Computed values

Compound & Space group & Functional & Result \\
\hline
BaIrSr$_3$ & #31 & r2SCAN+rVV10 & average Bader volume of Ba 44.9 Å³; average Bader volume of Sr 40.4 Å³; average Bader volume of Ir 59.7 Å³ \\
NiSTe & #31 & DFT-r2SCAN & average Bader volume of Ni 11.8 Å³; average Bader volume of Te 25.4 Å³; average Bader volume of S 21.2 Å³ \\
F$_6$GeIn$_2$ & #225 & DFT-r2SCAN & average Bader volume of In 27.4 Å³; average Bader volume of Ge 5.4 Å³; average Bader volume of F 15.1 Å³ \\
Bi$_3$La$_2$O$_2$Sr$_4$ & #139 & r2SCAN+rVV10 & average Bader volume of Sr 19.6 Å³; average Bader volume of La 26.6 Å³; average Bader volume of Bi 54.6 Å³; average Bader volume of O 17.3 Å³ \\
BiIO$_3$Te & #14 & r2SCAN+rVV10 & average Bader volume of Bi 18.4 Å³; average Bader volume of Te 20.2 Å³; average Bader volume of I 45.4 Å³; average Bader volume of O 13.6 Å³ \\
FeNiO$_4$Sn & #74 & r2SCAN+U & average Bader volume of Ni 8.8 Å³; average Bader volume of Fe 12.0 Å³; average Bader volume of Sn 9.9 Å³; average Bader volume of O 12.7 Å³ \\
Mo$_6$V$_5$Zr & #71 & DFT-r2SCAN & average Bader volume of Zr 13.4 Å³; average Bader volume of V 11.1 Å³; average Bader volume of Mo 18.4 Å³ \\
Fe$_5$IrSi$_2$ & #115 & DFT-r2SCAN & average Bader volume of Fe 10.4 Å³; average Bader volume of Ir 18.2 Å³; average Bader volume of Si 11.4 Å³ \\
CaF$_8$Mg$_2$V & #65 & r2SCAN+U & average Bader volume of Ca 11.3 Å³; average Bader volume of Mg 4.6 Å³; average Bader volume of V 10.4 Å³; average Bader volume of F 14.8 Å³ \\
C17H15CuNO4 & P-1 & r2SCAN+rVV10 & average Bader volume of N 13.3 Å³; average Bader volume of H 6.6 Å³; average Bader volume of Cu 9.3 Å³; average Bader volume of C 9.8 Å³; average Bader volume of O 15.6 Å³ \\
PdSe2 & Cmce & r2SCAN+rVV10 & average Bader volume of Pd 15.6 Å³; average Bader volume of Se 23.9 Å³ \\
AgGa$_2$ITe$_3$ & #8 & r2SCAN+rVV10 & average Bader volume of Ag 25.0 Å³; average Bader volume of Ga 17.9 Å³; average Bader volume of Te 40.2 Å³; average Bader volume of I 45.9 Å³ \\
Ca$_3$Pd$_2$Pt & #65 & DFT-r2SCAN & average Bader volume of Ca 13.1 Å³; average Bader volume of Pd 28.6 Å³; average Bader volume of Pt 30.9 Å³ \\
Au$_4$InSn$_5$ & #71 & DFT-r2SCAN & average Bader volume of Au 27.0 Å³; average Bader volume of In 25.6 Å³; average Bader volume of Sn 24.4 Å³ \\
LaOSe$_2$Ti & #12 & DFT-r2SCAN & average Bader volume of La 19.5 Å³; average Bader volume of Ti 10.2 Å³; average Bader volume of O 13.3 Å³; average Bader volume of Se 28.1 Å³ \\
BaEu$_2$O$_5$Zn & #62 & DFT-r2SCAN & average Bader volume of Ba 23.4 Å³; average Bader volume of Eu 14.6 Å³; average Bader volume of Zn 9.6 Å³; average Bader volume of O 13.6 Å³ \\
Mg2PtZn & Pmmn & DFT-r2SCAN & average Bader volume of Mg 5.7 Å³; average Bader volume of Pt 33.8 Å³; average Bader volume of Zn 19.3 Å³ \\
BaMg2GaGe & I4mm & DFT-r2SCAN & average Bader volume of Ba 28.2 Å³; average Bader volume of Mg 8.8 Å³; average Bader volume of Ga 39.4 Å³; average Bader volume of Ge 40.9 Å³ \\
Ni2PtAu & P4/nmm & DFT-r2SCAN & average Bader volume of Ni 10.4 Å³; average Bader volume of Pt 16.4 Å³; average Bader volume of Au 17.2 Å³ \\
Ag$_2$Cl$_8$NiRb$_3$ & #164 & r2SCAN+U+rVV10 & average Bader volume of Rb 28.2 Å³; average Bader volume of Ag 22.6 Å³; average Bader volume of Ni 9.8 Å³; average Bader volume of Cl 30.8 Å³ \\
AsCr$_2$ & #189 & DFT-r2SCAN & average Bader volume of Cr 12.4 Å³; average Bader volume of As 21.0 Å³ \\
AuBaCu$_5$P$_2$ & #123 & DFT-r2SCAN & average Bader volume of Ba 26.1 Å³; average Bader volume of Cu 12.3 Å³; average Bader volume of Au 19.8 Å³; average Bader volume of P 22.1 Å³ \\
Mg2ScTi3S8 & R-3m & DFT-r2SCAN & average Bader volume of Mg 6.4 Å³; average Bader volume of Sc 10.0 Å³; average Bader volume of Ti 9.9 Å³; average Bader volume of S 29.0 Å³ \\
Cs$_2$F$_{12}$Ni$_3$Pu & #12 & r2SCAN+U & average Bader volume of Cs 36.9 Å³; average Bader volume of Ni 8.7 Å³; average Bader volume of Pu 16.4 Å³; average Bader volume of F 14.8 Å³ \\
Rh$_2$SnY & #139 & DFT-r2SCAN & average Bader volume of Y 13.2 Å³; average Bader volume of Rh 20.0 Å³; average Bader volume of Sn 18.8 Å³ \\
AsNiZr & #187 & DFT-r2SCAN & average Bader volume of Zr 14.1 Å³; average Bader volume of Ni 14.4 Å³; average Bader volume of As 19.4 Å³ \\
ordered Sr$_{0.9375}$Ca$_{0.0625}$ & #123 & DFT-r2SCAN & average Bader volume of Sr 54.7 Å³; average Bader volume of Ca 79.2 Å³ \\
GePdZr & #11 & DFT-r2SCAN & average Bader volume of Zr 14.4 Å³; average Bader volume of Pd 18.6 Å³; average Bader volume of Ge 18.4 Å³ \\
Br$_6$OsRb$_2$ & #139 & r2SCAN+rVV10 & average Bader volume of Rb 27.7 Å³; average Bader volume of Os 15.4 Å³; average Bader volume of Br 34.4 Å³ \\
Cu$_5$Mg & #155 & DFT-r2SCAN & average Bader volume of Mg 5.1 Å³; average Bader volume of Cu 13.8 Å³ \\
C$_{14}$H$_{15}$N$_5$O & #2 & r2SCAN+rVV10 & average Bader volume of C 9.2 Å³; average Bader volume of H 5.8 Å³; average Bader volume of O 18.1 Å³; average Bader volume of N 13.6 Å³ \\
Hf2Ni6Ga & P-3m1 & DFT-r2SCAN & average Bader volume of Hf 13.3 Å³; average Bader volume of Ni 13.1 Å³; average Bader volume of Ga 12.7 Å³ \\